OFR2 gives intermetallic Co2In (P6_3/mmc, #194) (remark: another spin order may be lower) a net magnetic moment per formula unit of 2.61 μB. DFT (r2SCAN) predicts that intermetallic Hf4FeCu3 (Pmmm, #47) has a net magnetic moment per formula unit of 0.8 μB. r²SCAN+D4 predicts that Ag2PSe3 (P-1, #2) has a net magnetic moment per formula unit of 0.00 μB. hybrid DFT (HSE06) gives intermetallic W2Mo5Co (Pmmm, #47) (remark: another spin order may be lower) a net magnetic moment per formula unit of 2.58 μB. DFT (r2SCAN) predicts that CsGdCr2O8 (cesium gadolinium chromium oxide) (P-3m1, #164) has a net magnetic moment per formula unit of 0.00 μB. r²SCAN+rVV10 gives Sr2TeF2 (I4/mmm, #139) a net magnetic moment per formula unit of 0.00 μB. DFT-LDA predicts that Co2Ni2Cu (R3m) has a net magnetic moment per formula unit of 4.24 μB. BEEF-vdW gives intermetallic FeCo4Ni3 (Pm, #6) (remark: another spin order may be lower) a net magnetic moment per formula unit of 11.09 μB. r²SCAN+rVV10 predicts that FeHfZrS5 (Pc) has a net magnetic moment per formula unit of 0.00 μB. DFT (r2SCAN) gives Cs2LiFeH6 (cesium lithium iron hydride) (P-3m1, #164) a net magnetic moment per formula unit of 0.00 μB. hybrid DFT (HSE06) predicts that MnFe3B4 (manganese iron boride) (Cm, #8) (remark: another spin order may be lower) has a net magnetic moment per formula unit of 9.74 μB. DFT (r2SCAN) predicts that Ba2CaGe2 (Pnma) has a net magnetic moment per formula unit of 0.00 μB. DFT (r2SCAN) predicts that Ti3Co5B2 (titanium cobalt boride) (P4/mbm, #127) has a net magnetic moment per formula unit of 0.00 μB. DFT (r2SCAN) gives MnCaNI (Pmmn, #59) a net magnetic moment per formula unit of 0.00 μB. r²SCAN+U gives Fe5O6 (iron oxide) (P2_1/c, #14) a net magnetic moment per formula unit of 0.00 μB. DFT (r2SCAN) predicts that AgK2IO6 (Cmmm, #65) has a net magnetic moment per formula unit of 0.00 μB.